Computed values

formula  space group  functional  remark  result
B6 Ga1 In1 N4 P4  Cm, #8  DFT-PBEsol  -  unit cell volume 369.2 Å³; number of atoms in the cell 32
WIrO4  P-6m2  PBE+D3(BJ)  -  cell volume V (6 atoms) 71.44 Å³; volume per atom 11.91 Å³
Cs3Cr2Cl7F2  Cm  r2SCAN+U  -  volume of the unit cell 778.7 Å³; number of formula units Z 2
Ge1 O8 Si3  C2, #5  DFT-PBEsol  -  cell volume 354.3 Å³; number of atoms in the cell 24; volume per atom 14.76 Å³
Be1 Li2 Se4 Si1  I$\bar{4}$, #82  DFT (r2SCAN)  -  cell volume V (Z = 2) 336.8 Å³; volume per atom 21.05 Å³
Ru5Rh  Pmm2  DFT (r2SCAN)  -  conventional cell volume 162.2 Å³; number of formula units Z 2; volume per atom 13.52 Å³
C1 Ge1 Pb6  Cm, #8  PET-OMat-S (machine-learned potential)  -  cell volume (Z = 2) 493.3 Å³; volume per atom 30.83 Å³
Ba3 Mg1 N2 O1  P4/mmm, #123  DFT (r2SCAN)  -  cell volume (Z = 1) 161.2 Å³
Co2 Fe6 Mn3 Ni4  P$\bar{1}$, #2  DFT (r2SCAN)  doubtful  unit-cell volume (15 atoms) 178.1 Å³
Ge1 Ni4 Si1  P$\bar{6}$m2, #187  DFT (r2SCAN)  -  volume of the conventional unit cell 66.49 Å³; number of atoms in the cell 6
Ca1 O6 Sc2 Sn1  R3, #146  r2SCAN+D3(BJ)  -  unit cell volume (hexagonal axes) 369.5 Å³; number of atoms in the cell 30; volume per atom 12.32 Å³
PbLuInS4  Pnma  hybrid DFT (HSE06)  -  volume of the unit cell 645.1 Å³; number of atoms in the cell 28; volume per atom 23.04 Å³
Bi2InNbO7  Imma  hybrid DFT (HSE06)  -  volume of the conventional unit cell (Z = 4) 600.6 Å³; volume per atom 13.65 Å³
VCu3  Pm-3m  SOGGA  -  cell volume (Z = 1) 48.90 Å³
Ac2 Cs1 Na1 O4  P3m1, #156  DFT (r2SCAN)  -  cell volume 161.7 Å³; number of formula units Z 1
Sb2 Zr3  R$\bar{3}$m, #166  r2SCAN+SOC  -  unit cell volume (hexagonal axes, 30 atoms) 755.2 Å³; volume per atom 25.17 Å³
Ag5 Al2  C2/c, #15  DFT (r2SCAN)  -  unit cell volume (28 atoms) 464.8 Å³
B12 V5  R$\bar{3}$m, #166  DFT (r2SCAN)  -  unit-cell volume (hexagonal axes, Z = 3) 410.0 Å³
TiMn4In  F-43m  DFT-PBEsol  -  volume of the unit cell (24 atoms) 304.6 Å³; volume per atom 12.69 Å³
TiPtSi  Pnma  DFT (r2SCAN)  -  cell volume V (12 atoms) 177.0 Å³
Ag2 Si2 Zn1  C2/m, #12  hybrid DFT (HSE06)  -  unit-cell volume (10 atoms) 181.2 Å³
La2 N4 W1  Fddd, #70  vdW-DF2  -  unit cell volume 1033 Å³; number of atoms in the cell 56
Al2 Ba1 O6 Ti1  P4/mmm, #123  rigid-ion Morse (force field)  -  unit cell volume (Z = 1) 107.4 Å³
Cl4 Pt4 Te3  P$\bar{1}$, #2  HSE06+D3  -  unit cell volume (22 atoms) 524.0 Å³; volume per atom 23.82 Å³